According to DFT (r2SCAN), Tb<sub>3</sub>Zn<sub>11</sub> (space group Immm, #71) has a volume of the unit cell of 488.0 Å³, a number of formula units Z of 2 and a volume per atom of 17.43 Å³. At the DFT (r2SCAN) level, Sc<sub>7</sub>In<sub>8</sub>NbF<sub>48</sub> (space group R-3, #148) shows a volume of the unit cell (hexagonal axes) of 2916 Å³ and a number of atoms in the cell of 192. At the MACE-MPA-0 (machine-learned potential) level, Sr<sub>2</sub>HfTiO<sub>6</sub> (space group P4/mbm, #127) shows a volume of the unit cell (20 atoms) of 261.3 Å³. At the PET-OMAD-S (machine-learned potential) level, Zr<sub>2</sub>TaC<sub>3</sub> (space group I4/mmm, #139) shows a volume of the unit cell (Z = 2) of 144.3 Å³ and a volume per atom of 12.02 Å³. According to MACE-MPA-0 (machine-learned potential), ScPt<sub>2</sub>Zn (space group I4/mmm, #139) has a volume of the unit cell of 128.6 Å³ and a number of formula units Z of 2. At the MACE-MPA-0 (machine-learned potential) level, MgZnO<sub>2</sub> (space group Cm, #8) shows a volume of the unit cell of 196.0 Å³, a number of formula units Z of 4 and a volume per atom of 12.25 Å³. At the DFT (PBEsol) level, LaNi2Ga (space group P63/mmc) shows a volume of the unit cell (Z = 2) of 141.6 Å³. At the rev-vdW-DF2 level, TaMoRu3Ir3 (space group No. 187) shows a volume of the unit cell of 115.8 Å³ and a number of atoms in the cell of 8.